At the HSE06 + spin-orbit coupling level, holes in Ca1 F5 In1 (space group C2/c) shows a Seebeck coefficient S at T = 300 K and doping concentration 1e+18 cm⁻³ of 724 μV K⁻¹, a Seebeck coefficient S at T = 300 K and doping concentration 1e+19 cm⁻³ of 526 μV K⁻¹ and a Seebeck coefficient S at T = 300 K and doping concentration 1e+20 cm⁻³ of 329 μV K⁻¹.